Computed values

r2SCAN gives Ca1 Cu1 Ga2 (space group #63) an elastic constant (C44) of 27.9 GPa, an elastic constant (C55) of 66.6 GPa and an elastic constant (C66) of 27.3 GPa.

r2SCAN gives Au1 C2 Ti4 (space group #63) an elastic constant (C11) of 345 GPa, an elastic constant (C12) of 138 GPa, an elastic constant (C13) of 105 GPa, an elastic constant (C22) of 311 GPa, an elastic constant (C23) of 129 GPa and an elastic constant (C33) of 319 GPa.